Computed values

formula & space group & functional & result & measured \\
\hline
rhombohedral intermetallic Ta$_{6}$W & R$\bar{3}$ & r2SCAN & DOS(E$_{F}$) 1.04 per eV per atom & - \\
Ti3Co2Au3 & P-62m & r2SCAN & shear modulus μ 73.3 GPa; Young's modulus 190 GPa; negative ratio of transverse to axial strain 0.30; mass per unit volume 11.8 g/cm³; bulk modulus 155 GPa; universal anisotropy index (5G_V/G$_{R}$ + K$_{V}$/K$_{R}$ − 6) 0.14 & - \\
monoclinic Hg$_{3}$ZrSe$_{2}$Cl$_{6}$ & P2$_{1}$/c & r2SCAN+rVV10 & mass per unit volume 5.47 g/cm³; decomposition energy (negative if stable) -34 meV per atom; E$_{coh}$ per atom 3.07 eV atom⁻¹ & Hg3ZrSe2Cl6 (phase not stated): density 5.42 g/cm³ (calculated from lattice parameters, X-ray density) \\
K3BaCu7S6 & C2/m & HSE06 & calculated energy gap 1.15 eV & - \\